Computed values

formula	symmetry	functional	result
Sr3Ag4Au4	Immm	DFT (r2SCAN)	interband ε2 (3 eV) 5.6; interband ε2 (5 eV) 4.3
ZrNb2Al5	I4/mmm	DFT (r2SCAN)	interband ε2 (3 eV) 22; interband ε2 (5 eV) 13
Ca₅Rh₂Sn	No. 140	DFT (r2SCAN)	interband ε2 (0.5 eV) 20; interband ε2 (0.75 eV) 19; interband ε2 (1 eV) 29; interband ε2 (1.25 eV) 27; interband ε2 (1.5 eV) 20; interband ε2 (2 eV) 16
Hf₂GaAl	No. 11	DFT (r2SCAN)	interband ε2 (3 eV) 12; interband ε2 (5 eV) 13
Zr₂Pd₉Ag	No. 123	DFT (r2SCAN)	interband ε2 (0.5 eV) 42; interband ε2 (0.75 eV) 40; interband ε2 (1 eV) 16; interband ε2 (1.25 eV) 12; interband ε2 (1.5 eV) 14; interband ε2 (2 eV) 38
Ba₂Mg₄AgGe₃	No. 115	DFT (r2SCAN)	interband ε2 (0.5 eV) 15; interband ε2 (0.75 eV) 12; interband ε2 (1 eV) 21; interband ε2 (1.25 eV) 22; interband ε2 (1.5 eV) 17; interband ε2 (2 eV) 13
Tm2RuB6	Pbam	DFT (r2SCAN)	interband ε2 (3 eV) 16; interband ε2 (5 eV) 8.7
La₃Ni₂Zn₇	No. 166	DFT (r2SCAN)	interband ε2 (0.5 eV) 102; interband ε2 (0.75 eV) 71; interband ε2 (1 eV) 40; interband ε2 (1.25 eV) 34; interband ε2 (1.5 eV) 30; interband ε2 (2 eV) 25
Rh₇B₃	No. 186	DFT (r2SCAN)	interband ε2 (3 eV) 13; interband ε2 (5 eV) 8.0
V₆PdGa	No. 200	DFT (r2SCAN)	interband ε2 (3 eV) 18; interband ε2 (5 eV) 9.8
SrAg2Sn2	I4/mmm	DFT (r2SCAN)	interband ε2 (3 eV) 11; interband ε2 (5 eV) 5.5
TiPtZn	No. 164	DFT (r2SCAN)	interband ε2 (3 eV) 9.4; interband ε2 (5 eV) 12
La₂NiCu₂	No. 12	DFT (r2SCAN)	interband ε2 (3 eV) 10; interband ε2 (5 eV) 5.2
MgPdPtCu	No. 47	DFT (r2SCAN)	interband ε2 (3 eV) 10; interband ε2 (5 eV) 5.8
Y₅TiP₆	No. 12	DFT (r2SCAN)	interband ε2 (0.5 eV) 7.5; interband ε2 (0.75 eV) 4.9; interband ε2 (1 eV) 6.1; interband ε2 (1.25 eV) 8.4; interband ε2 (1.5 eV) 10; interband ε2 (2 eV) 12
HfTi₃N₄	No. 221	DFT (r2SCAN)	interband ε2 (0.5 eV) 24; interband ε2 (0.75 eV) 5.8; interband ε2 (1 eV) 3.6; interband ε2 (1.25 eV) 3.0; interband ε2 (1.5 eV) 1.5; interband ε2 (2 eV) 1.3